Q: What does HSEsol give for orthorhombic hafnium titanium silicide (HfTi2Si6) (#21)?
A: The volume of the conventional unit cell (18 atoms) is 258.8 Å³.

Q: What does GGA-PBEsol give for tetragonal copper gold antimonide (CuAu2Sb2) (#139)?
A: The unit cell volume is 212.5 Å³ and the number of atoms in the cell is 10.

Q: What does PET-OMat-S (machine-learned potential) give for Gd3PdRh5In3 (Imm2)?
A: The volume of the unit cell is 454.4 Å³ and the number of atoms in the cell is 24.

Q: What does r²SCAN give for tetragonal cobalt titanium silicide (Co2TiSi2) (#139)?
A: The cell volume V (10 atoms) is 125.6 Å³.

Task: estimate the PET-MAD-S 1.6 (machine-learned potential) result for monoclinic TiSi2O6 (#5).
Answer: cell volume V (Z = 2) 259.7 Å³

Task: estimate the r²SCAN result for monoclinic lead oxide (Pb2O3) (#14).
Answer: cell volume V (Z = 4) 313.1 Å³

Task: estimate the MS1 result for tetragonal titanium molybdenum nitride (TiMoN2) (#141).
Answer: unit-cell volume (Z = 4) 157.2 Å³

Q: What does GGA-PBEsol give for NaNiF3 (Pm-3m)?
A: The conventional cell volume (Z = 1) is 59.94 Å³.

Task: estimate the r²SCAN result for In2Sn2O7 (Fd-3m).
Answer: volume of the conventional unit cell (Z = 8) 1072 Å³

Q: What does GGA-PBEsol give for orthorhombic TiSiO4 (#26)?
A: The unit cell volume is 224.5 Å³ and the number of formula units Z is 2.

Task: estimate the GGA-PBEsol result for tetragonal TiTaNbAl5 intermetallic (#123).
Answer: volume of the conventional unit cell 127.7 Å³, number of atoms in the cell 8 and volume per atom 15.96 Å³

Task: estimate the GGA-PBEsol result for β-Ge3N4.
Answer: volume of the unit cell 173.0 Å³ and number of atoms in the cell 14

Task: estimate the GGA-PBEsol result for NbTe4 (P4/mcc).
Answer: unit cell volume 283.2 Å³ and number of formula units Z 2

Q: What does MACE-MPA-0 (machine-learned potential) give for MoPd3Zn2 (P4/mmm)?
A: The conventional cell volume (Z = 1) is 87.83 Å³.

Task: estimate the r²SCAN result for orthorhombic Co2ScO5B (#55).
Answer: volume of the conventional unit cell 362.5 Å³ and number of formula units Z 4

Task: estimate the sX-LDA result for monoclinic potassium calcium zirconium sulfide (K2CaZrS4) (#10).
Answer: unit cell volume (8 atoms) 189.5 Å³

Q: What does HSE give for rhombohedral tin germanide (SnGe3) (#166)?
A: The conventional cell volume (hexagonal axes) is 621.1 Å³ and the number of formula units Z is 6.

Q: What does MACE-MPA-0 (machine-learned potential) give for NaCu4O4 (P-3m1)?
A: The unit cell volume is 112.4 Å³ and the number of formula units Z is 1.

Task: estimate the GGA-PBEsol result for LaPt (Cmcm).
Answer: volume of the unit cell (Z = 4) 194.5 Å³

Q: What does AM05 give for tetragonal Cu2MgGeSe4 (#121)?
A: The unit cell volume (16 atoms) is 371.2 Å³.

Task: estimate the GGA-PBEsol result for wurtzite InP (#186).
Answer: volume of the conventional unit cell (Z = 2) 101.5 Å³

Task: estimate the PET-OMat-S (machine-learned potential) result for tetragonal WO2Cl (#123).
Answer: unit cell volume 75.19 Å³, number of atoms in the cell 4 and volume per atom 18.80 Å³

Q: What does GGA-PBEsol give for rhombohedral lithium tantalum sulfide (LiTaS3) (#161)?
A: The volume of the conventional unit cell (hexagonal axes, 30 atoms) is 555.1 Å³.

Q: What does HSE give for LiNbO3-type ZnGeO3 (#161)?
A: The conventional cell volume (hexagonal axes, 30 atoms) is 283.8 Å³.